Simulation summary

Fe5Sn (Cmmm); r2SCAN meta-GGA; resistivity times mean free path along worst axis: 11.4 ×10⁻¹⁶ Ω m²; spin polarisation of current: 72 %
Y7Pd2Se2 (Imm2); r2SCAN meta-GGA; resistivity times mean free path along worst axis: 96.4 ×10⁻¹⁶ Ω m²; spin polarisation of current: 40 %
Sr2Pt4Ge3Sb (P-4m2); r2SCAN meta-GGA; resistivity times mean free path along worst axis: 68.4 ×10⁻¹⁶ Ω m²
Ca5Pd3 (I4/mcm); r2SCAN meta-GGA; resistivity times mean free path along worst axis: 37.3 ×10⁻¹⁶ Ω m²
U2Pd2In (P4/mbm); r2SCAN meta-GGA; resistivity times mean free path along worst axis: 24.0 ×10⁻¹⁶ Ω m²
CrRhO4 (P21/c); r²SCAN+U; resistivity times mean free path along worst axis: 44.9 ×10⁻¹⁶ Ω m²; spin polarisation of current: 99 %
Nb9Ni4Si (I4/mcm); r2SCAN meta-GGA; resistivity times mean free path along worst axis: 27.5 ×10⁻¹⁶ Ω m²
MnFe6Ge6 (P6/mmm); r2SCAN meta-GGA; resistivity times mean free path along worst axis: 20.5 ×10⁻¹⁶ Ω m²; spin polarisation of current: 42 %